Simulation summary

r2SCAN predicts that CrPd4 [I4/m] has an unscreened plasma frequency of 4.01 eV, a √⟨v_F²⟩ of 3.07 ×10⁵ m/s, a figure of merit ρ_0λ of 10.9 ×10⁻¹⁶ Ω m², a ħω_p,min of 3.93 eV, a largest intraband plasma frequency of 4.18 eV and a ρ × λ (best axis) of 9.29 ×10⁻¹⁶ Ω m².

r2SCAN gives NaLaEuF6 [P3] an electron DOS mass m_de of 32 m_0, an effective DOS N_c (T = 300 K) of 4.6e+21 cm⁻³, an energy distance to the next-lowest conduction band with the same spin orientation of 0.10 eV, a ΔE from CBM to opposite-spin CBM of 0.01 eV and an energy separation to the next valence band of the same spin of 0.00 eV.

PET-OMat-S (machine-learned potential) gives BaIn8Ir2Rh4Sr [P2/m] a formation energy of -0.30 eV atom⁻¹.

r2SCAN gives Pd14ScY [P4/mmm] an optical absorption per unit volume of a small spherical particle in water between 400 and 700 nm of 15 μm²/μm³ and an optical absorption per unit volume of a small spherical particle in water between 700 and 1350 nm of 5.1 μm²/μm³.

PBEsol predicts that AsB2P [P3m1] has a total (electronic + ionic) dielectric constant of 9.6.

r2SCAN predicts that O12Pt2Y5 [C2/m] (remark: may be too low, without LO-TO splitting) has a phonon cutoff frequency of 694 cm^-1.

r2SCAN gives Mo6Nb [R-3m] a modulus of rigidity of 116 GPa, a modulus of elasticity of 303 GPa, a transverse contraction ratio of 0.30, a density of 9.96 g/cc, a bulk modulus of 258 GPa and a universal anisotropy of 0.34.

r2SCAN gives ThCr2Si2-type Co2Si2Sr a T_c (μ* = 0.10) of 0.00 K and a T_c (μ* = 0.16) of 0.00 K.

r2SCAN predicts that Ga12InY4 [Im-3m] has a mean atomic volume of 19.7 Å^3/atom.

r2SCAN with spin–orbit coupling gives conduction-band electrons in S8Sn3Te [R-3m] (remark: The undoped crystal's own electrons and holes change the coefficient by 10 μV/K or more up to 10¹⁸ per cm³ at 600 K and up to 10¹⁹ at 900 K, and the second set's often at heavier doping and lower temperature too. Those values hang on the gap, and on giving electrons and holes the same relaxation time. r2SCAN usually makes a gap too narrow. HSE06 gives these bands a gap of 0.96 eV) a Seebeck coefficient S at T = 300 K and doping concentration 1e+18 cm⁻³ of -451 uV/K, a Seebeck coefficient S at T = 300 K and doping concentration 1e+19 cm⁻³ of -257 uV/K, a Seebeck coefficient S at T = 300 K and doping concentration 1e+20 cm⁻³ of -94 uV/K and a Seebeck coefficient S at T = 300 K and doping concentration 1e+21 cm⁻³ of -23 uV/K.

r2SCAN+rVV10 predicts that BaCaMgSb2 [Cmc2_1] has a Ba-site V_zz of 3.49 ×10²¹ V/m², an EFG asymmetry (Ba) of 0.87, an unsigned quadrupole coupling constant (QCC) of Ba of 19.9 MHz, a max. NQR freq. (Ba) of 11.1 MHz, a Ca-site V_zz of 1.39 ×10²¹ V/m² and an EFG asymmetry (Ca) of 0.17.

r2SCAN predicts that Ba3O7Ti2 [Fmm2] has a total (electronic + ionic) dielectric constant of 35.7.

r2SCAN+rVV10 shifted to the HSE06 gap predicts that CsP2S7Sb [C2] has a refractive index along c* at a wavelength of 589 nm of 2.46, a refractive index n along [010] at λ = 589 nm of 2.74 and an index of refraction for a-polarized light (589 nm) of 2.81.

r2SCAN+D3(BJ) gives LaInSe3 [R3m] a mean atomic volume of 31.1 Å^3/atom.

r2SCAN+U gives CuCoO3 [R-3] (at 600 K) a phonon thermal conductivity in the a direction inside one 100 nm grain of 9.4 W/mK, a κ_L along b in a single 100 nm grain of 9.4 W/mK and a lattice thermal conductivity κ_L of an individual 100 nm crystallite along the c axis of 10 W/mK.

r2SCAN gives Ga2O9Sr3Ta [P-3m1] a Ga–O nearest-neighbor distance of 1.96 Å, a Ta–O nearest-neighbor distance of 1.97 Å and a Sr–O nearest-neighbor distance of 2.73 Å.

r2SCAN+rVV10 with HSE06 band edges predicts that PbSe(110) [Fm-3m] on top of GeSe(001) [Pnma] has a VBM of PbSe relative to GeSe of -0.127 eV.

r2SCAN predicts that B3Ba3ClO9Pb2 [C222_1] has a distance to the convex hull of 0.0 meV atom⁻¹, a cohesive energy of 5.78 eV atom⁻¹, a density of 5.74 g/cc and a SOC-corrected formation energy of -2.569 eV atom⁻¹.

r2SCAN+rVV10 gives KSe3Sn [P-1] an electron DOS mass m_de of 0.62 m_0, an effective DOS N_c (T = 300 K) of 1.2e+19 cm⁻³, a CB1–CB2 separation of 0.99 eV, an effective mass of a hole (m*_h) of 1.3 m_0, a density-of-states mass m_d* for holes of 1.6 m_0 and a valence band effective density of states N_v at 300 K of 5.1e+19 cm⁻³.

HSE06 with spin–orbit coupling gives conduction-band electrons in AgInMg2Se4 [Cm] a Seebeck coefficient S at T = 900 K and doping concentration 1e+18 cm⁻³ of -414 uV/K, a Seebeck coefficient S at T = 900 K and doping concentration 1e+19 cm⁻³ of -225 uV/K and a Seebeck coefficient S at T = 900 K and doping concentration 1e+20 cm⁻³ of -84 uV/K.

r2SCAN+D3(BJ) gives BiGaInP [P3m1] a mean atomic volume of 28.2 Å^3/atom.

r2SCAN gives S3Sc8Se4Si [R-3m] an average interband ε₂ between 800 and 2500 nm of 12.

r2SCAN predicts that NO2SrW [P1] has a C44 of 112 GPa, a C55 of 134 GPa, a C66 of 104 GPa, a C14 of 12.3 GPa, a C15 of 1.1 GPa and a C16 of -0.3 GPa.

r2SCAN predicts that ScZn5 [C2/m] has an optical absorption per unit volume of a small spherical particle in water between 400 and 700 nm of 14 μm²/μm³ and an optical absorption per unit volume of a small spherical particle in water between 700 and 1350 nm of 5.1 μm²/μm³.